First-principles data

At the r2SCAN level, Li8N2Se [I4_1md] (remark: signs depend on the cell's orientation) shows a nonlinear optical coefficient d33 of 4.41 pm/V and a nonlinear optical coefficient d31 of -1.00 pm/V.
At the DD-RSH-CAM level, Sb on Al's site in Al4SbAs3 [P-43m] shows an E(2+/1+) - E_VBM of 0.88 eV and an E_CBM - E(2+/1+) of 0.60 eV.
At the r2SCAN level, Hf2Mn12P7 [P-6] shows a Fermi-level density of states of 0.53 per eV per atom.
According to r2SCAN, PdSi on a Si(110) substrate has an interface energy of 0.988 J m⁻².
At the r2SCAN level, Sc2V3Si4 [P21/c] shows a net magnetic moment μ of 0.00 Bohr magnetons per atom.
At the r2SCAN+rVV10 with HSE06 band edges level, a S antisite on the Bi site in BiCuS2 [Pnma] (under the most favorable growth conditions for the defect) shows an energy of formation for net charge +1 with the electron chemical potential at the VBM of 1.97 eV and an energy of formation for net charge -1 with the electron chemical potential at the VBM of 2.90 eV.
At the MACE-MPA-0 (machine-learned potential) level, Ag2HgGeTe4 [I-4] (biaxial ε∥ = -0.75%, (001) plane) shows a softest optical mode frequency at q = 0 (negative if unstable) of 27.35 cm^-1.
At the r2SCAN level, ditin(II) oxide sulfate [P-42_1c] shows a mn* parallel to the (001) plane of 2.4 m₀ and an electron mass parallel to the c-axis of 12 m₀.
At the r2SCAN level, Sr2Sc2Ge2O [I4/mmm] shows a MFP below which phonons contribute 50% of κ_lat at room temperature (r²SCAN, BTE) of 35.9 nm and a Γ_4ph/Γ_total of heat-carrying phonons at room temperature (r2SCAN, BTE) of 7.6 %.
At the HSE06 level, BaInNbO5(110) [C2/c] (top layer O, then Ba, from the bulk band edges) shows a surface ionization energy of 6.25 eV.
At the r2SCAN level, Ni2PtAl [P4/mmm] shows a net magnetic moment μ of 0.23 Bohr magnetons per atom.
According to r2SCAN+rVV10, sulvanite (Cu3VS4) (temperature: 300) has a r2SCAN BTE lattice thermal conductivity along c at room temperature of 10.84 W/(m·K).
According to r2SCAN shifted to the HSE06 gap, K2ZnPb [Cmcm] has a calculated absorption onset energy minus bandgap of 0.35 eV, a direct absorption edge (α = 10 μm⁻¹) of 1.58 eV, a direct optical absorption coefficient α at λ = 589 nm of 59 per μm and a η_max of an ideal 0.5 μm thick solar cell (direct transitions only) of 10.1 %.
At the r2SCAN+rVV10 with HSE06 band edges level, a Mo-site vacancy in 3R-molybdenum(IV) selenide [R3m] (under the most favorable growth conditions for the defect) shows an energy of formation for net charge +2 with the electron chemical potential at the VBM of 3.88 eV, an energy of formation for net charge +1 with the electron chemical potential at the VBM of 3.61 eV, an energy of formation for net charge 0 with the electron chemical potential at the VBM of 3.67 eV, an energy of formation for net charge -1 with the electron chemical potential at the VBM of 4.10 eV, an energy of formation for net charge -2 with the electron chemical potential at the VBM of 4.94 eV and an energy of formation for net charge -3 with the electron chemical potential at the VBM of 6.17 eV.
At the r2SCAN+rVV10 level, yttrium sesquitelluride [C2/c] shows a mean Bader charge on yttrium atoms of 1.86 e and a mean Bader charge on tellurium atoms of -1.24 e.
At the r2SCAN+rVV10 level, Nb4P2S21 [C2] shows a bandgap pressure coefficient αP of -48.7 meV/GPa, a calculated V(dE_g/dV) of 0.83 eV, a calculated dE_g^dir/d ln V of 0.83 eV and a bulk modulus of elasticity of 17.1 GPa.